TiCo6P4 (P-6m2) was studied in HISS, where its density of states within about 0.4 eV of the Fermi level equals 0.349 states/eV per atom. Holes in K3NaCr2O8 (P-3m1) was studied in r2SCAN + spin-orbit coupling (remark: The holes are so heavy that they may hop rather than move in bands, which the calculation assumes), where its Seebeck coefficient at 300 K (doping 1e+18 per cm³) equals 804 μV/K, its Seebeck coefficient at 300 K (doping 1e+19 per cm³) equals 605 μV/K, its Seebeck coefficient at 300 K (doping 1e+20 per cm³) equals 407 μV/K and its Seebeck coefficient at 300 K (doping 1e+21 per cm³) equals 210 μV/K. Within r²SCAN, Bi2Al4O9 (Pbam) is found to have a depth of the self-trapped electron's level of 1.19 eV, an electron self-trapping energy of 0.15 eV and a self-trapping energy of an electron on a metal or metalloid of 0.15 eV. Within r²SCAN, TiSn3O8 (Immm, no. 71) (calculated at 600 K) is found to have a frequency below which heat is carried (50%) of 92 cm-1 and a frequency below which heat is carried (90%) of 242 cm-1. Within GGA-PBEsol, CaSe2 (C2/c, no. 15) is found to have a formation energy of -1.3 eV/atom. ZrCl3 (C2/m, no. 12) was studied in r2SCAN+rVV10, where its elastic constant (C11) equals 53.9 GPa, its elastic constant (C12) equals 26.2 GPa, its elastic constant (C13) equals 2.0 GPa, its elastic constant (C22) equals 66.9 GPa, its elastic constant (C23) equals 6.5 GPa and its elastic constant (C33) equals 25.2 GPa. the GaSb0.875As0.125/Al0.25Ga0.75As0.3125Sb0.6875 heterojunction, coherently strained to (001)-oriented InP was studied in HSE06 + spin-orbit coupling, where its electron barrier from the first layer into the second equals 0.0646 eV, its hole barrier from the first layer into the second equals 0.277 eV, its calculated first layer's gap equals 0.659 eV and its calculated second layer's gap equals 1.00 eV. Sc3Pt2Al (Immm, no. 71) was studied in LDA, where its formation energy equals -1.0 eV/atom. Within HSE06 + spin-orbit coupling, Zn0.25Mg0.75S0.1875Se0.8125/InP on InP(110) (remark: this method failed a lab check: barrier for electrons) is found to have an electron barrier from the first layer into the second of -0.552 eV. Within r2SCAN+rVV10, C16H8F3I3N2 (Pc) is found to have a mean Bader basin volume (C) of 10.3 Å³, a mean Bader basin volume (H) of 6.7 Å³, a mean Bader basin volume (N) of 15.6 Å³, a mean Bader basin volume (I) of 42.8 Å³ and a mean Bader basin volume (F) of 15.9 Å³. Ba2In7Sn (P-4m2, no. 115) was studied in r²SCAN, where its electrons per atom (filled shells, Ba 5p) equals 6.0, its band centre from the Fermi level (filled shells, Ba 5p) equals -14.53 eV, its electrons per atom (filled shells, In 5s) equals 1.2, its band centre from the Fermi level (filled shells, In 5s) equals -5.80 eV, its electrons per atom (filled shells, In 5p) equals 2.2 and its band centre from the Fermi level (filled shells, In 5p) equals -3.00 eV. the Nd2O3(0001)/Ge(111) interface was studied in r2SCAN+rVV10 with HSE06 band edges (remark: 4f levels left out), where its valence offset (film less substrate) equals -3.79 eV and its conduction offset (film less substrate) equals 0.812 eV. Within r2SCAN+rVV10 with HSE06 band edges, lithium substituting for zinc (LiZn) in La2MgZnTe5 (Cmc21, no. 36) (growth conditions giving the lowest defect formation energy) is found to have a formation energy with Fermi level in mid gap of 0.27 eV. Ge3MoN4 (Pmc21, no. 26) was studied in r2SCAN+rVV10, where its formation energy equals -0.3 eV/atom. Within r²SCAN, Pr6Fe13Hg (I4/mcm, no. 140) is found to have a states at the Fermi level per eV per atom of its element (Pr 5d) of 0.93, a states at the Fermi level per eV per atom of its element (Fe 3d) of 0.52 and a states at the Fermi level per eV per atom of its element (Hg 5d) of 0.019. SnB2TiO6 (R-3, no. 148) (+1.6% biaxial strain parallel to (11-20), zero out-of-plane strain) was studied in r2SCAN+rVV10, where its energy relative to the unstrained cell equals 4.963 meV/atom and its mean in-plane stress, positive in tension equals 4.352 GPa.